compound	symmetry	system	method	result
GaI$_3$ (gallium triiodide)	P2$_1$/c, No. 14	-	r²SCAN+rVV10	average second-order on-site IFC of Ga atoms 143 N/m; average second-order on-site IFC of I atoms 68 N/m
CaAu10Ga2	Fmmm	-	r2SCAN	Drude plasma frequency 4.86 eV; square root of the mean-square Fermi velocity 7.58 ×10⁵ m/s; interconnect figure of merit ρλ 17.3 ×10⁻¹⁶ Ω m²; minimum plasma frequency 4.25 eV; largest principal value of ω$_p$ 5.22 eV; resistivity–mean free path product along the best axis 14.5 ×10⁻¹⁶ Ω m²
TaMo7	Cmmm	-	r2SCAN	optical reflectivity R at 450 nm 60 %; optical reflectivity R at 550 nm 59 %; optical reflectivity R at 633 nm 60 %; optical reflectivity R at 650 nm 60 %
AuMoZr$_2$	P4/mmm, No. 123	sheared by +1.5% between the [100] and [001] axes	r2SCAN	average nearest-neighbour interatomic distance 2.877 Å; shortest Zr nearest-neighbour distance 2.846 Å; largest Zr–ligand distance in the first coordination shell 3.480 Å